First-principles data

AlAsB$_{5}$P$_{5}$ (P3m1), +3% strain applied along the [11$\bar{2}$0] axis / r²SCAN / cell volume per atom 14 Å3/atom
MgSb$_{2}$Te$_{4}$ (R$\bar{3}$m) / r²SCAN+rVV10 / K$_{0}$ 33 GPa
(10$\bar{1}$1) BaPt$_{3}$ surface (R$\bar{3}$m), terminated by a half-occupied layer of Pt, with Pt and Ba beneath / r²SCAN / E$_{vac}$ − E$_{F}$ 4.1 eV
(001) O$_{11}$PW$_{3}$ surface (P2$_{1}$2$_{1}$2$_{1}$), O-terminated, with P, O, O, O, W, O, O, WO, O, O, O, W, O, O, W, O, O, O, WO, O, O, W, O, O, O, P, O, O, P, O, O, O, W, O, O, WO, O, O and WO beneath / r²SCAN / surface energy per unit area 1.0 J/m2
Ca4SiN4 (P21/c), interstitial N, in the growth that favours it most / r²SCAN with HSE06 band edges (remark: further charges may be stable) / formation energy with the Fermi level at midgap 1.66 eV
CuOSeSr (P6$_{3}$mc) / r²SCAN / spontaneous magnetization 0.080 T / spin polarisation at the Fermi level -38 %
V3W4Mo4 (C2/m) / r²SCAN / free-carrier plasma energy without interband screening 6.25 eV / smallest eigenvalue of the unscreened plasma frequency tensor 5.79 eV / energy of the lowest plasmon mode 10.83 eV / −ε$_{1}$/ε$_{2}$ at 633 nm 0.04 / solar absorptivity of the opaque material 35 % / luminous transmittance T$_{lum}$ for a 10 nm thin film 17 %
A-type La$_{2}$O$_{3}$, Sr-for-La substitution (SrLa) / PBE0 (remark: the host may rearrange around Sr_La(+1)) / (0/+1) donor level above the valence band 0.78 eV